DFT results

compound  symmetry  experiment  theory  result
Ag2HgGeSe2S2  No. 42  -  r²SCAN+rVV10  slope of Eg versus pressure 25.8 meV/GPa; calculated V(dE_g/dV) -1.53 eV; calculated change in the smallest direct energy gap per unit volumetric strain -1.53 eV; K 59.1 GPa
ZnFeCrO4  No. 74  -  r²SCAN+U  slope of Eg versus pressure -11.3 meV/GPa; calculated V(dE_g/dV) 2.15 eV; calculated change in the smallest direct energy gap per unit volumetric strain 2.26 eV; slope of ln(magnetic moment) vs. ln(volume) 0.16; K 191 GPa
Ca6Co3ScO12  C2  -  r²SCAN+U  slope of Eg versus pressure -2.6 meV/GPa; calculated V(dE_g/dV) 0.37 eV; calculated change in the smallest direct energy gap per unit volumetric strain 0.40 eV; slope of ln(magnetic moment) vs. ln(volume) 0.16; K 142 GPa
CaO  No. 194  CaO (rock salt, Fm-3m): bulk modulus 117 GPa (298 K, adiabatic, pulse ultrasonics)  r2SCAN meta-GGA  slope of Eg versus pressure 41.1 meV/GPa; calculated V(dE_g/dV) -3.85 eV; calculated change in the smallest direct energy gap per unit volumetric strain -3.85 eV; K 93.7 GPa